With G₀W₀@r2SCAN, we obtain for Zr2Be2In (space group P4/mbm) an excited-electron lifetime at 2 eV from one-shot GW of 5.0 fs, a G₀W₀ IMFP for 2 eV electrons of 1.6 nm, a G₀W₀ IMFP for 5 eV electrons of 0.5 nm, a τh at 2 eV (G₀W₀) of 4.2 fs and a hole IMFP at 2 eV (G0W0) of 1.6 nm.
Calculations on MoSi2-type ReSi2 with G₀W₀@r2SCAN yield an excited-electron lifetime at 2 eV from one-shot GW of 6.6 fs, a G₀W₀ IMFP for 2 eV electrons of 4.3 nm, a G₀W₀ IMFP for 5 eV electrons of 2.4 nm, a τh at 2 eV (G₀W₀) of 14.6 fs and a hole IMFP at 2 eV (G0W0) of 7.0 nm.
With G₀W₀@r2SCAN, we obtain for Ni4GeSi7 (space group P-43m) an excited-electron lifetime at 2 eV from one-shot GW of 11.1 fs, a G₀W₀ IMFP for 2 eV electrons of 7.3 nm, a G₀W₀ IMFP for 5 eV electrons of 3.5 nm, a τh at 2 eV (G₀W₀) of 14.2 fs and a hole IMFP at 2 eV (G0W0) of 8.6 nm.
Calculations on Cd1 O1 Pd2 Ti3 (space group Fd-3m) (start: r²SCAN) with G₀W₀@r2SCAN yield an excited-electron lifetime at 2 eV from one-shot GW of 2.4 fs, a G₀W₀ IMFP for 2 eV electrons of 0.2 nm, a τh at 2 eV (G₀W₀) of 4.3 fs, a hole IMFP at 2 eV (G0W0) of 0.7 nm and a G₀W₀ IMFP for 5 eV electrons of 0.3 nm.
Calculations on TiCl2 (space group P-3m1) with G₀W₀@r2SCAN yield an excited-electron lifetime at 2 eV from one-shot GW of 2.8 fs, a G₀W₀ IMFP for 2 eV electrons of 0.5 nm and a G₀W₀ IMFP for 5 eV electrons of 0.5 nm.
Calculations on Au2 Cu1 Zn3 (space group P-3m1) with G₀W₀@r2SCAN yield an excited-electron lifetime at 2 eV from one-shot GW of 21.1 fs, a G₀W₀ IMFP for 2 eV electrons of 22.4 nm, a G₀W₀ IMFP for 5 eV electrons of 5.3 nm, a τh at 2 eV (G₀W₀) of 16.1 fs and a hole IMFP at 2 eV (G0W0) of 11.6 nm.
With G₀W₀@r2SCAN, we obtain for Cd1 Hg4 Sr1 (space group P-6) (start: r²SCAN) an excited-electron lifetime at 2 eV from one-shot GW of 9.0 fs, a G₀W₀ IMFP for 2 eV electrons of 6.1 nm, a τh at 2 eV (G₀W₀) of 7.0 fs, a hole IMFP at 2 eV (G0W0) of 5.2 nm and a G₀W₀ IMFP for 5 eV electrons of 1.0 nm.
Calculations on Ga3 Y2 (space group Cmcm) with G₀W₀@r2SCAN yield an excited-electron lifetime at 2 eV from one-shot GW of 6.2 fs, a G₀W₀ IMFP for 2 eV electrons of 2.7 nm, a G₀W₀ IMFP for 5 eV electrons of 0.66 nm, a τh at 2 eV (G₀W₀) of 3.2 fs and a hole IMFP at 2 eV (G0W0) of 1.4 nm.
With G₀W₀@r2SCAN, we obtain for In1 Se4 Y5 (space group I4/m) an excited-electron lifetime at 2 eV from one-shot GW of 5.9 fs, a G₀W₀ IMFP for 2 eV electrons of 2.5 nm and a G₀W₀ IMFP for 5 eV electrons of 0.7 nm.